formula; space group; case; functional; remark; result
CaRhBi; Pnma; (010) surface, 7.0 Å film; HSE06; doubtful: it includes the strain energy of another functional's geometry; surface energy 0.91 J/m2
Rb2BaIrO5; Immm; -; r2SCAN; -; "electron density of states mass 6.5 m_e; effective density of conduction states at 300 K 4.1e+20 per cm³; distance to the next conduction band of its spin 0.01 eV; hole mass 4.6 m_e; hole density of states mass 7.5 m_e; effective density of valence states at 300 K 5.1e+20 per cm³"
Zr5Al; P-62m, No. 189; -; r2SCAN; -; "interband ε2 (0.5 eV) 66; interband ε2 (0.75 eV) 65; interband ε2 (1 eV) 58; interband ε2 (1.25 eV) 45; interband ε2 (1.5 eV) 34; interband ε2 (2 eV) 27"
HfTiP; P4/nmm, No. 129; -; GAM; -; volume 15.2 Å³/atom
Y5Ge3; I4/mcm, No. 140; -; r2SCAN; -; "mean Bader charge (Y) 1.39 e; mean Bader charge (Ge) -2.22 e"
Y5Si4; Pnma, No. 62; dilute solid solution of arsenic; r2SCAN; it replaces Si; "heat of solution at saturation 0.65 eV; change of volume 1.4 Å³ per solute atom"
Ag2Au5Zn; I4/mmm; -; r2SCAN; -; "colour CIELAB (L*) 91; colour CIELAB (a*) -2; colour CIELAB (b*) 31; colour CIELAB (C*) 31"
AgCdI3; C2/m, No. 12; -; r2SCAN; -; elastic Debye temperature 98.39 K